Calculated properties

Crystal & Symmetry & Functional & Remark & Result \\
\hline
Li$_{11}$Sn$_{4}$ & Pm$\bar{3}$m & DFT-PBEsol & - & unit-cell volume (Z = 1) 274.9 Å³; volume per atom 18.33 Å³ \\
AuP$_{2}$Zr & P4/nmm & DFT (r2SCAN) & - & unit cell volume (8 atoms) 137.4 Å³ \\
AsCoLi & P4/nmm & DFT-PBE & - & unit cell volume 85.86 Å³; number of formula units Z 2 \\
Cu$_{2}$S$_{2}$Se$_{2}$SnZn & C2 & DFT (r2SCAN) & - & unit cell volume 342.2 Å³; number of formula units Z 2; volume per atom 21.39 Å³ \\
Al$_{2}$As$_{4}$BSc & P3m1 & PET-MAD-S 1.6 (machine-learned potential) & - & cell volume 174.9 Å³; number of atoms in the cell 8 \\
BaLaAuS2Se & Cmcm & DFT (r2SCAN) & - & cell volume V (Z = 4) 659.8 Å³ \\
GeRu$_{8}$Si$_{3}$ & Pm & BEEF-vdW & - & unit cell volume (12 atoms) 162.5 Å³ \\
AuCoInZr$_{2}$ & Cmmm & MACE-MPA-0 (machine-learned potential) & - & cell volume (20 atoms) 383.8 Å³ \\
Y₂MnCo₂ & Immm, #71 & HISS & doubtful: it relaxed to a cell whose proportions differ from the given one's by over 8% & unit-cell volume 221.0 Å³; number of formula units Z 2 \\
K2LiAlH3F3 & R-3m & r2SCAN+rVV10 & - & volume of the unit cell (hexagonal axes, 60 atoms) 702.6 Å³ \\
InO$_{6}$ScTl$_{2}$ & R3 & DFT (r2SCAN) & - & unit cell volume (hexagonal axes, 30 atoms) 394.8 Å³ \\
CoGe$_{3}$La & I4mm & PET-OMat-S (machine-learned potential) & - & cell volume 189.5 Å³; number of formula units Z 2; volume per atom 18.95 Å³ \\
CrN$_{3}$TaTi$_{2}$ & C2/m & PET-OMat-S (machine-learned potential) & - & unit-cell volume (14 atoms) 149.1 Å³; volume per atom 10.65 Å³ \\
Cd$_{2}$HgMgS$_{4}$ & Pmm2 & MACE-MPA-0 (machine-learned potential) & - & unit cell volume (8 atoms) 205.6 Å³ \\
HoIr$_{3}$ & Pm$\bar{3}$m & DFT-PBEsol & - & conventional cell volume (4 atoms) 63.44 Å³; volume per atom 15.86 Å³ \\
InSbSeTe$_{2}$ & R3m & DFT (LDA) & - & cell volume (hexagonal axes) 429.3 Å³; number of formula units Z 3; volume per atom 28.62 Å³ \\